Formula; Space group; System; Method; εs; experiment
TiUK2O6; Fm-3m; -; r2SCAN; 99.4; -
cubic HfO2; Fm-3m; -; PBE; 38.7; static permittivity 22 (single crystal, 298 K, stabilized with 15% yttria)
alpha-Mg2P2O7; -; -; r2SCAN; 6.5; static permittivity 6.1 (α, ceramic, microwave frequency)
Na7S2Cl3; P3m1; -; r2SCAN+rVV10; 5.6; -
Hg2GeSe4; I-4; -; r2SCAN+rVV10; 17.3; -
AlGa2P3; Imm2; +6.75% [001]/[100] shear strain; PBE; 12.2; -
AlGaF6; R-3; -; PBEsol; 5.6; -
SnZrMg4O8; F-43m; -; PBEsol; 9.7; -